| compound | symmetry | system | theory | result |
|---|---|---|---|---|
| 1T-TiS₂ | P-3m1 | point defect Mo_Ti, 1 out of 9 | r²SCAN+rVV10 | total magnetic moment per cell 2.022 Bohr magnetons; largest on-site spin moment 1.226 Bohr magnetons |
| TiVAs | Pnma | - | r²SCAN | CIE 1976 lightness 78; CIELAB a* (+ red, − green) 1; CIELAB b* (+ yellow, − blue) 1; chroma in the CIE L*a*b* colour space 2 |
| YC | C2/m | (010) slab, 3.5 Å thick film | HSE | computed bandgap 0.00 eV |
| FeNi4Pt | C2/m | - | r²SCAN | formation energy from the elements -0.14 eV/atom |
| RuPd3In4 | P4/mmm | - | r²SCAN | ρ × λ (worst axis) 23.8 ×10⁻¹⁶ Ω m² |
| Zr₂Ta₃Ru | P6₃/mmc | - | r²SCAN | Zr 4d partial density of states at the Fermi level per eV per Zr atom 0.37; Ta 5d partial density of states at the Fermi level per eV per Ta atom 0.53; Ru 4d partial density of states at the Fermi level per eV per Ru atom 0.18 |
| AgMg₂GaTe₄ | I-42m | point defect Zn_Ga, at the defect's most favorable μ limit | r²SCAN+rVV10 with HSE06 band edges | formation energy ΔEf with the Fermi level at the center of the bandgap 0.16 eV |
| HfTiCr₂Mn₂ | Imm2 | u: 5.6, j: 0.76, double counting: fixed, bands: pbesol, kelvin: 600 | PBEsol+DMFT at 600 K with U = 5.6 eV, J = 0.76 eV and a fixed double counting, paramagnetic | paramagnetic DMFT band gap 0.0 eV; ratio of the DMFT effective mass to the band mass 1.75; coefficient of the T-linear electronic heat capacity per formula unit in DMFT 29.3 mJ/(mol K²); maximum persistent local magnetic moment along one axis in the paramagnetic state (DMFT) 0.74 Bohr magnetons; largest single-axis instantaneous local moment from dynamical mean-field theory 2.34 Bohr magnetons |
| Ba₃RhAu | P2₁/m | - | r²SCAN | Drude plasma frequency 2.06 eV; √⟨v_F²⟩ 3.78 ×10⁵ m/s; interconnect figure of merit ρλ 47.0 ×10⁻¹⁶ Ω m²; lowest Drude plasma frequency 1.49 eV; largest principal plasma frequency 2.30 eV; ρλ product along the best axis 39.0 ×10⁻¹⁶ Ω m² |
| La₆Ir₃Ga | P2₁/m | - | r²SCAN | formation energy from the elements -0.70 eV/atom |
| ZrTi₆Pb₄ | R-3m | - | r²SCAN | magnetic moment per atom 0.00 Bohr magnetons per atom |
| SrNb2O3(PO4)2 | R-3m | (0001) surface, ending in half a plane of Sr over O, from the bulk band edges | HSE | surface ionization energy 6.44 eV |
| Ca6Si2Sb | Immm | - | r²SCAN | imaginary dielectric function ε2 (interband only) at 0.5 eV 11; imaginary dielectric function ε2 (interband only) at 0.75 eV 5.6; imaginary dielectric function ε2 (interband only) at 1 eV 9.0; imaginary dielectric function ε2 (interband only) at 1.25 eV 11; imaginary dielectric function ε2 (interband only) at 1.5 eV 15; imaginary dielectric function ε2 (interband only) at 2 eV 11 |
| LaBi₃Se₆ | P2₁/m | point defect Bi_Se, Wyck. 2e, frac. coords [0.57, 0.25, 0.4] | DD-RSH-CAM | (+1/0) thermodynamic transition level above the valence band edge 0.18 eV; (+1/0) thermodynamic transition level below the conduction band edge 1.41 eV; (0/-1) thermodynamic transition level above the valence band edge 0.42 eV; (0/-1) thermodynamic transition level below the conduction band edge 1.17 eV |
| Sr₃LaZn₄ | P4/mmm | - | r²SCAN | formation energy from the elements -0.21 eV/atom |
| PbBe₄SSe₄ | I-4m2 | using the CdBe₄SSe₄ cell parameters | HSE | frequency of the lowest Γ-point optical mode (negative values denote imaginary frequencies) -28.72 1/cm |